Simulation summary

r2SCAN+rVV10 predicts that AcH2I in P-3m1, No. 164 has a single-layer ionisation potential of 6.69 eV, an electron affinity (EA) of a single layer of 3.50 eV, a vertical distance between the top and bottom atoms of a layer of 8.18 Å, a lattice strain on going from bulk to free-standing monolayer of 0.0 %, a stacking period per layer in the parent crystal of 11.63 Å and a closest atomic contact between neighboring layers of 4.24 Å.
r2SCAN+rVV10 gives PbSnBr4 in C2/m, No. 12 a single-layer ionisation potential of 6.65 eV, an electron affinity (EA) of a single layer of 4.09 eV, a vertical distance between the top and bottom atoms of a layer of 3.39 Å, a lattice strain on going from bulk to free-standing monolayer of -0.3 %, a stacking period per layer in the parent crystal of 6.31 Å and a closest atomic contact between neighboring layers of 3.85 Å.
r2SCAN+rVV10 gives SrBi2O4 in R-3m, No. 166 a single-layer ionisation potential of 4.75 eV, an electron affinity (EA) of a single layer of 1.46 eV, a vertical distance between the top and bottom atoms of a layer of 6.23 Å, a lattice strain on going from bulk to free-standing monolayer of -0.2 %, a stacking period per layer in the parent crystal of 9.81 Å and a closest atomic contact between neighboring layers of 3.63 Å.